Simulation summary

Formula & Space group & Method & Remark & Result \\
\hline
potassium titanium fluoride K$_2$TiF$_5$ & Immm & HSE06 & another spin order may be lower & net moment per formula unit 1.00 μB \\
Fe6CoPt & P4/mmm & PBE & - & net moment 18.10 μB/formula unit \\
dysprosium iron silicide DyFeSi & P4/nmm & PBEsol+U & doubtful: the run may have ended in a false, metastable or unconverged electronic or spin state; other calculations of this phase find no net moment & magnetic moment per formula unit 4.42 μB \\
Zn2Fe3RhO8 & R-3m & r2SCAN+U & - & net magnetisation per formula unit 0.00 μ_B \\
Cu$_6$F$_{11}$O & P1 & r²SCAN & - & net moment 1.00 μB/formula unit \\
Ru-Cu-Pt-Al compound RuCuPtAl & F$\bar{4}$3m & LDA & doubtful & net magnetisation per formula unit 0.00 μ_B \\
lanthanum nickel aluminum oxide La$_2$NiAlO$_6$ & R$\bar{3}$ & rSCAN & another spin order may be lower & net magnetic moment 1.0 μB per formula unit \\
Cs2KAsO4 & Imm2 & r²SCAN & - & total magnetic moment per formula unit 0.00 μB \\
iron diboride & Pmmn & r²SCAN & - & magnetic moment per formula unit 0.00 μB \\
Mg-Au-Ga-Sn compound MgAu$_2$Ga$_2$Sn & P4$_2$/nnm & r²SCAN & - & total magnetic moment per formula unit 0.00 μB \\
EuHO$_2$V & P4/mmm & r²SCAN & - & net magnetic moment 0.00 μB per formula unit \\
MoRu2H3 & P3m1 & r²SCAN & - & magnetic moment 0.00 μB per formula unit \\
BaCuTeF & P21/m & r²SCAN & - & magnetic moment 0.00 μB per formula unit \\
Ac-Tc-Ga compound AcTc$_4$Ga$_2$ & Cmmm & r²SCAN & - & net moment 0.00 μB/formula unit \\
NaB7C2 & P4/mmm & r2SCAN+rVV10 & - & magnetic moment 0.00 μB per formula unit \\
Ru-Rh compound Ru$_8$Rh & I4/mmm & r²SCAN & - & net magnetisation per formula unit 0.00 μ_B \\